When sodium tin antimonide (NaSn2Sb2) [R-3m] (pair: Sb Sn) is calculated with a learned potential, in random cells that it relaxed and DFT didn't, the MLIP ordering energy (MLIP-relaxed cells, no DFT relaxation) is 93 meV per atom.